Computed values

When SrCu(SeO$_{3}$)$_{2}$ in C2/c (600 K) is calculated with DFT (r2SCAN), the median velocity of phonons carrying heat along the best-conducting direction is 1.7 km/s and the median lifetime of heat-carrying phonons along the direction of highest thermal conductivity is 2.0 ps.